1. GeSi₇ [P4̄3m]: r2SCAN meta-GGA Fröhlich α (electrons) 0.000, stabilisation energy of the electron polaron 0.005 meV, effective mass of the electron polaron 0.31 mₑ, Fröhlich coupling constant α for holes 0.000, E_bind of the hole polaron 0.005 meV, m_pol (holes) 0.32 mₑ
2. CdAs₂O₆ [P3̄1m]: r2SCAN meta-GGA Fröhlich α (electrons) 1.38, stabilisation energy of the electron polaron 91 meV, effective mass of the electron polaron 0.37 mₑ, Fröhlich coupling constant α for holes 3.78, E_bind of the hole polaron 260 meV, effective longitudinal optical phonon frequency 65 meV
3. CdZn₄Se₅ [R3m]: r2SCAN meta-GGA Fröhlich α (electrons) 0.386, stabilisation energy of the electron polaron 11 meV, effective mass of the electron polaron 0.13 mₑ, Fröhlich coupling constant α for holes 1.13, E_bind of the hole polaron 34 meV
4. Mg₅TeSe₄ [P3m1]: r²SCAN+rVV10 and r²SCAN Fröhlich α (electrons) 0.719, stabilisation energy of the electron polaron 29 meV, effective mass of the electron polaron 0.26 mₑ